Simulation summary

crystal, symmetry, functional, optical birefringence, refractive index n
AgAuBr2, C2/m, "HSEsol, of the electrons alone, at long wavelengths", 0.344, 2.102